compound, symmetry, case, method, remark, result
amorphous Co78Fe11Zr11, -, -, r2SCAN, a learned potential made the glass, density 8.42 g/cc
tetragonal AlLa2SrC, P4/mmm, -, MACE-MPA-0 (machine-learned potential), -, bulk modulus B_0 50 GPa
monoclinic Mn2Cu2O7, C2/c, -, r²SCAN+U, -, spacing between the uppermost valence band and the next one of like spin 0.00 eV
trigonal CuIn2Pt3, P-3m1, -, PBEsol, -, c-axis resistivity scaling figure of merit (ρ_0λ) 13.08 10⁻¹⁶ Ω m²
cubic Ni2Mg, Fd-3m, -, r2SCAN, -, bulk modulus B_0 139 GPa
ZnSe, -, Zn-site In next to a Zn vacancy, HSE06, shallow levels aren't counted, most negative stable charge state -1 e
orthorhombic SnTi3, Pmmn, -, r2SCAN, -, ⟨V_Bader⟩(Ti) 14.7 Å³; ⟨V_Bader⟩(Sn) 28.1 Å³
cubic CuH3NCl, I2_13, "neutral N vacancy, 48-site supercell", HSE06, -, calculated widest gap in the density of states around E_F 2.347 eV; calculated energy gap between occupied and unoccupied states 0.578 eV; total spin moment per cell 1 μB; maximum atom-resolved spin moment 0.171 μB
defect chalcopyrite Ga2CdSe4, I-4, absolute temperature 600 K, r²SCAN+rVV10, -, phononic part of the thermal conductivity 2.2 W/mK; isotope-pure lattice thermal conductivity (LTC) 2.2 W/mK; lattice thermal conductivity including grain-boundary scattering (100 nm grains) 1.5 W/mK; phononic thermal diffusivity 1.4 mm²/s; C_V/V 1.60 MJ/(m³ K); heat-capacity-weighted relative anharmonic linewidth (% of phonon frequency) 2.3
trigonal Ir2PtSi2, P-3m1, -, PET-OMat-S (machine-learned potential), -, isotropic shear modulus μ (Hill approximation) 43.47 GPa; Young's modulus (Voigt–Reuss–Hill average) 121.9 GPa; second-order elastic constant C11 323.0 GPa; second-order elastic constant C12 212.4 GPa; second-order elastic constant C13 179.2 GPa; second-order elastic constant C33 197.3 GPa
tetragonal PtPdHf4, P4/mmm, -, r2SCAN, -, average volume per atom 19 Å³ per atom
orthorhombic Zn3NiSr4, Pmm2, -, r2SCAN, -, ΔH_f -0.1 eV per atom
rhombohedral NaFr4Cl5, R-3m, -, r²SCAN+rVV10, -, Cl 3p orbital occupancy per atom 5.8; normalized first moment of the occupied Cl 3p projected density of states about the VBM -0.54 eV
rhombohedral SiS2O8, R-3, -, r²SCAN+rVV10, -, shear modulus G 47.8 GPa; tensile modulus 103 GPa
"non-crystalline SiAlZrBON (22.2 at.% Si, 12.5 at.% Al, 3.6 at.% Zr, 2 at.% B, 32.2 at.% O and 27.4 at.% N)", -, -, r2SCAN, a learned potential made the glass, static dielectric constant 8.746
rhombohedral MgGeSe2, R-3m, -, PBEsol, -, average volume per atom 21 Å³ per atom